Se [Pm-3m] | MS-B86bl | N(E) within ~0.4 eV of E_F: 0.502 states/eV per atom
Rh3Sn [Pm-3m], In-on-Sn substitution, 1 of 8 replaced | r²SCAN | N(E) within ~0.4 eV of E_F: 0.971 states/eV per atom
VNiSb [Pnma], lattice parameters set to VNiAs values | r²SCAN | N(E) within ~0.4 eV of E_F: 0.581 states/eV per atom
orthorhombic MnAl6, Ga-on-Mn substitution, 1 of 4 replaced | PBEsol | N(E) within ~0.4 eV of E_F: 0.420 states/eV per atom
ordered HfTe1.5Se0.5 [Cm] | HSEsol | N(E) within ~0.4 eV of E_F: 0.109 states/eV per atom
TaNbZn4Tl2 [P4/mmm], biaxial ε_∥ = +1%, (110) plane | PBEsol | N(E) within ~0.4 eV of E_F: 0.316 states/eV per atom | elastic strain energy: 2.111 meV per atom | avg. in-plane stress (+ = tension): 2.339 GPa
ZrTi2Te6 [P-31m], In-on-Ti substitution, 1 of 6 replaced | rev-vdW-DF2 | N(E) within ~0.4 eV of E_F: 0.517 states/eV per atom
Pt5In2 [Cccm], neutral O interstitial defect, cell size N_atoms = 28 | HSE06 | N(E) within ~0.4 eV of E_F: 0.369 states/eV per atom
GdYMn2Fe2Si4 [C222] | PBEsol+SOC | N(E) within ~0.4 eV of E_F: 0.680 states/eV per atom | largest local magnetic moment (spin contribution): 6.749 Bohr magnetons | magnitude of the largest atomic orbital magnetic moment: 0.037 Bohr magnetons | mixing energy relative to YMnFeSi2 and GdMnFeSi2 in the I-4m2 structure: 0.081 meV per atom
La2NTe [Cccm], neutral N vacancy defect, cell size N_atoms = 32 | r2SCAN+D3(BJ)-ATM | N(E) within ~0.4 eV of E_F: 0.588 states/eV per atom
Nb5Si2P [Fmmm], Sb-on-P substitution, 1 of 4 replaced | SOGGA | N(E) within ~0.4 eV of E_F: 0.534 states/eV per atom
Ni3In [P63/mmc], Ag substituting for Ni, 8.33% Ag | r²SCAN | N(E) within ~0.4 eV of E_F: 0.808 states/eV per atom | degree of spin polarisation around E_F: -38.86 % | largest local magnetic moment (spin contribution): 0.365 Bohr magnetons